crystal & symmetry & functional & result \\
\hline
NdN & No. 186 & DFT-r2SCAN & unit cell volume (Z = 2) 80.00 Å³ \\
Ta$_{7}$Si & No. 229 & DFT-r2SCAN & unit cell volume (16 atoms) 277.0 Å³ \\
GaNi$_{2}$Y & No. 194 & DFT-r2SCAN & unit cell volume (Z = 2) 130.2 Å³ \\
SnZr$_{6}$Al & No. 187 & DFT-PBEsol & unit cell volume 167.9 Å³; number of formula units Z 1; volume per atom 20.98 Å³ \\